Computed values

formula; space group; case; theory; result
CuPt3; P4/mmm, No. 123; -; HSE06 hybrid DFT; cell volume per atom 14 Å^3/atom
CCl3F3Ge; C2/m; +2% uniaxial strain along [100]; DFT-LDA; calculated bandgap energy 4.6 eV
Ti2Ni2Ga; P4_2/mnm, No. 136; -; r2SCAN meta-GGA; cell volume per atom 14 Å^3/atom
Hf6RuPb2; P-62m, No. 189; -; r2SCAN meta-GGA; incompressibility 120 GPa